First-principles data

According to r²SCAN+rVV10, tetragonal YTe2 in No. 129 has a distance to the convex hull of 40 meV atom⁻¹, a cohesive energy of 4.49 eV/atom, a DOS(E_F) of 0.16 per eV per atom, a Sommerfeld parameter γ from the bare DOS at E_F of 1.14 mJ/(mol K²), a theoretical density of 6.59 g cm⁻³ and a formation energy per atom including spin-orbit coupling of -1.368 eV/atom.